* Sr2CaPd6PtB2 (space group R-3m): r2SCAN energy above hull 19 meV/atom, cohesive energy 4.69 eV/atom, states at Fermi level 0.17 per eV per atom, unenhanced Sommerfeld coefficient 4.7 mJ/(mol K²), density 8.62 g/cm³, formation energy with spin-orbit coupling -0.657 eV/atom
* MnNi14Ga (space group Amm2): r2SCAN energy above hull 55 meV/atom, cohesive energy 4.52 eV/atom, states at Fermi level 1.00 per eV per atom, unenhanced Sommerfeld coefficient 37.8 mJ/(mol K²), density 9.04 g/cm³
* Ca3Ag2Zn (space group P4/mmm): r2SCAN energy above hull 37 meV/atom, cohesive energy 2.50 eV/atom, states at Fermi level 0.79 per eV per atom, unenhanced Sommerfeld coefficient 11.16 mJ/(mol K²), density 4.48 g/cm³
* Ba2AlSb2 (space group Ibam): r²SCAN+rVV10 energy above hull 111 meV/atom, cohesive energy 3.71 eV/atom, states at Fermi level 0.56 per eV per atom, unenhanced Sommerfeld coefficient 6.60 mJ/(mol K²), density 5.01 g/cm³, formation energy with spin-orbit coupling -0.949 eV/atom
* Sc2AuSi2 (space group P4/mbm): r2SCAN energy above hull 11 meV/atom, cohesive energy 4.98 eV/atom, states at Fermi level 0.47 per eV per atom, unenhanced Sommerfeld coefficient 5.60 mJ/(mol K²), density 6.54 g/cm³, formation energy with spin-orbit coupling -0.836 eV/atom
* Sc5Al2Bi2 (space group Cmce): r2SCAN energy above hull 0.0 meV/atom, cohesive energy 4.17 eV/atom, states at Fermi level 0.57 per eV per atom, unenhanced Sommerfeld coefficient 12.06 mJ/(mol K²), density 5.44 g/cm³, formation energy with spin-orbit coupling -0.611 eV/atom
* Cs3In2Br7 (space group I4/mmm): r²SCAN+rVV10 energy above hull 43 meV/atom, cohesive energy 3.00 eV/atom, states at Fermi level 0.17 per eV per atom, unenhanced Sommerfeld coefficient 4.8 mJ/(mol K²), density 4.30 g/cm³
* Pt2RhGa (space group P4/mmm): r2SCAN energy above hull 27 meV/atom, cohesive energy 5.33 eV/atom, states at Fermi level 0.66 per eV per atom, unenhanced Sommerfeld coefficient 6.28 mJ/(mol K²), density 16.06 g/cm³, formation energy with spin-orbit coupling -0.403 eV/atom
* ThRuAl (space group Pnma): r2SCAN energy above hull 0.0 meV/atom, cohesive energy 5.96 eV/atom, states at Fermi level 0.49 per eV per atom, unenhanced Sommerfeld coefficient 3.45 mJ/(mol K²), density 9.90 g/cm³, formation energy with spin-orbit coupling -0.694 eV/atom
* Ir2ZnIn (space group P4/mmm): r2SCAN energy above hull 51 meV/atom, cohesive energy 4.72 eV/atom, states at Fermi level 0.24 per eV per atom, unenhanced Sommerfeld coefficient 2.32 mJ/(mol K²), density 15.52 g/cm³, formation energy with spin-orbit coupling -0.160 eV/atom
* HoOsB2 (space group Pnma): r2SCAN (remark: 4f levels left out) energy above hull 0.0 meV/atom, states at Fermi level 0.36 per eV per atom, unenhanced Sommerfeld coefficient 3.36 mJ/(mol K²), density 12.75 g/cm³, formation energy with spin-orbit coupling -0.668 eV/atom
* Mn2TaTe3 (space group P21/m): r²SCAN+rVV10 energy above hull 137 meV/atom, cohesive energy 4.16 eV/atom, states at Fermi level 0.27 per eV per atom, unenhanced Sommerfeld coefficient 3.84 mJ/(mol K²), density 7.33 g/cm³, formation energy with spin-orbit coupling -0.362 eV/atom